formula, symmetry, case, theory, remark, result
orthorhombic Ca₄Pd₃Cu, Pmm2, -, DFT (r2SCAN), -, B0 50 GPa
orthorhombic calcium orthostannate (Ca₂SnO₄), Pbam, "substitutional tungsten on the tin site, 1-in-4 replacement", optB86b-vdW, -, total spin magnetic moment of the cell 0.000 μB; maximum local spin moment 0.011 μB
Sc2Fe3Si, P63/mmc, -, DFT (r2SCAN), -, volume increase of the magnetic state relative to the nonmagnetic state 7.57 %; magnetic deformation parameter (ΣM) 1.62 %
orthorhombic BaSr₂Ga₄, Immm, -, DFT (r2SCAN), -, C44 25.3 GPa; C55 18.8 GPa; C66 24.3 GPa
monoclinic ordered AlP₀.₄As₀.₆(100) surface, C2, t_film = 4.4 Å, hybrid DFT (HSE06), -, surface electron affinity 4.57 eV
CrNi7As2Te2, I4/mmm, -, DFT (r2SCAN), -, D(EF) with spin-orbit interaction 0.90 per eV per atom
cubic AgCo₅S₈, F4̄3m, -, DFT (r2SCAN), "metallic, and in good metals electrons carry most of the heat", K/G 2.52; longitudinal sound velocity 5.82 km/s; shear sound velocity 2.97 km/s; vm 3.32 km/s; Debye temperature TD 395 K; κ_min 1.0 W/(m K)
orthorhombic C₄H₈Cl₃MnN, Cmc2₁, -, r²SCAN+rVV10, -, per-atom electron population of the occupied N(2p) states 3.5; occupied N 2p band center relative to the valence band maximum -7.95 eV; per-atom electron population of the occupied H(1s) states 0.6; occupied H 1s band center relative to the valence band maximum -6.61 eV; per-atom electron population of the occupied Mn(3d) states 5.2; occupied Mn 3d band center relative to the valence band maximum -2.05 eV
chalcopyrite CuGaSe2, I-42d, -, a fit to the RPA's screening (on r²SCAN's bands), -, inverse screening length μ 1.22 Å⁻¹
monoclinic C₁₄H₂₄Pb₂, C2/m, -, HSE06+D3, -, theoretical band gap 5.48 eV
film of GeAsSe(001) (Pnna) on Y₂O₃(110) (Ia3̄), -, -, r²SCAN+rVV10, -, work of interfacial separation 0.39 J m⁻²; shortest film–substrate distance 2.65 Å; dipole-induced potential shift at the interface 0.57 eV
Sr5Rh3, P63/mcm, -, DFT (r2SCAN), -, atomic volume 28.7 A^3/atom
cubic cesium bismuthide (Cs₃Bi), Fm3̄m, -, r²SCAN+rVV10 shifted to the HSE06 gap, -, direct absorption coefficient at 589 nm 26 per μm; photovoltaic efficiency limit of a 0.5 μm film from direct optical transitions 19.3 %
rhombohedral ordered Ga₀.₈Al₀.₂As₀.₂P₀.₈, R3m, -, DFT (r2SCAN), -, "frequency of the lowest Γ-point optical mode (negative values denote imaginary frequencies) 53.71 cm⁻¹; average κL at 300 K 37.43 W/(m K); phonon thermal conductivity κph in the plane normal to c at 300 K 43.82 W/(m K); mean phonon thermal conductivity κph at 300 K, excluding phonon-isotope scattering 38.51 W/(m K)"
tetragonal CuCoFeF₆, P4₂nm, -, r²SCAN+U, -, average self-force constant of Cu 178 N/m; average self-force constant of Co 205 N/m; average self-force constant of Fe 203 N/m; average self-force constant of F 104 N/m
Cd2TeSe, P3m1, -, r²SCAN+rVV10, -, first-order pressure coefficient of the electronic gap 29.6 meV/GPa; theoretical change in band gap per unit volumetric strain -1.40 eV; theoretical volume deformation potential of the minimum direct band gap -1.40 eV; inverse volume compressibility 47.2 GPa